{"compound": "CsMgCuSe2", "space_group": "Cmme, orthorhombic", "method": "MACE-MPA-0 (machine-learned potential)", "cell volume (20 atoms) [Å³]": 612.3}
{"compound": "IrRu4Ni3", "space_group": "P2/m", "method": "HSE", "unit cell volume [Å³]": 99.77, "number of formula units Z": 1}
{"compound": "AuCu2SbS4", "space_group": "I-42m", "method": "HSE", "cell volume V (Z = 2) [Å³]": 334.6}
{"compound": "Ni2SSe2", "space_group": "R-3m, rhombohedral", "method": "r²SCAN+rVV10", "conventional cell volume (hexagonal axes) [Å³]": 239.6, "number of formula units Z": 3}
{"compound": "RhVS3", "space_group": "Pnma, orthorhombic", "method": "r²SCAN+rVV10", "volume of the unit cell [Å³]": 322.4, "number of atoms in the cell": 20, "volume per atom [Å³]": 16.12}
{"compound": "Cd2ZnSe3", "space_group": "I-4m2, tetragonal", "method": "GGA-PBEsol", "volume of the unit cell (Z = 2) [Å³]": 313.4, "volume per atom [Å³]": 26.12}
{"compound": "o-hafnium(IV) oxide", "space_group": "Pca21, orthorhombic", "method": "GGA-PBE", "conventional cell volume [Å³]": 133.0, "number of atoms in the cell": 12}
{"compound": "Ag2WTe4O12", "space_group": "C2/c, monoclinic", "method": "r²SCAN", "unit cell volume (Z = 4) [Å³]": 1124}
{"compound": "RuZn2Si", "space_group": "P63/mmc, hexagonal", "method": "GGA-PBEsol", "unit-cell volume [Å³]": 115.1, "number of atoms in the cell": 8}
{"compound": "La2NiO4", "space_group": "Fmmm, orthorhombic", "method": "PET-OMat-S (machine-learned potential)", "volume of the conventional unit cell [Å³]": 383.8, "number of atoms in the cell": 28, "volume per atom [Å³]": 13.71}
{"compound": "Zr2Au", "space_group": "I4/mmm, tetragonal", "method": "GGA-PBEsol", "volume of the unit cell [Å³]": 122.9, "number of atoms in the cell": 6, "volume per atom [Å³]": 20.49}
{"compound": "Mo6SnPb", "space_group": "Pm-3", "method": "GGA-PBEsol", "conventional cell volume [Å³]": 131.9, "number of formula units Z": 1}
{"compound": "orthorhombic calcium bismuth tantalate", "method": "HSE", "unit-cell volume [Å³]": 756.6, "number of formula units Z": 4}
{"compound": "MoAlN2", "space_group": "P3m1", "method": "LAK", "volume of the unit cell [Å³]": 45.43, "number of formula units Z": 1}
{"compound": "Na4U3MoN8", "space_group": "R-3m, rhombohedral", "method": "r²SCAN", "volume of the unit cell (hexagonal axes) [Å³]": 673.4, "number of atoms in the cell": 48}
{"compound": "UPt4Au", "space_group": "F-43m, cubic", "method": "r²SCAN", "cell volume (Z = 4) [Å³]": 428.6, "volume per atom [Å³]": 17.86}
{"compound": "NiAl7", "space_group": "Fm-3m, cubic", "method": "r²SCAN", "unit cell volume [Å³]": 474.9, "number of formula units Z": 4, "volume per atom [Å³]": 14.84}
{"compound": "epsilon-Ag3Sn", "space_group": "Pmmn", "method": "r²SCAN", "unit-cell volume (8 atoms) [Å³]": 150.5}
{"compound": "TiIr2Ga", "space_group": "I4/mmm, tetragonal", "method": "HSE", "cell volume V [Å³]": 113.6, "number of formula units Z": 2}
{"compound": "Nb3MoN2", "space_group": "P3m1, trigonal", "method": "r²SCAN+rVV10", "cell volume [Å³]": 79.52, "number of atoms in the cell": 6}
{"compound": "Sc4NbCo5", "space_group": "P4/mmm, tetragonal", "method": "PET-OMat-S (machine-learned potential)", "unit-cell volume [Å³]": 152.1, "number of atoms in the cell": 10}
{"compound": "Pb2BiTaO6", "space_group": "P4/mmm", "method": "r²SCAN", "unit cell volume [Å³]": 152.6, "number of formula units Z": 1}
{"compound": "La2FeAlO6", "space_group": "I4/m, tetragonal", "method": "GGA-PBEsol", "remark": "not the ground state", "unit-cell volume (Z = 2) [Å³]": 227.3, "volume per atom [Å³]": 11.36}
{"compound": "monoclinic indium digermanate", "method": "HSE", "volume of the unit cell [Å³]": 285.1, "number of formula units Z": 2, "volume per atom [Å³]": 12.96}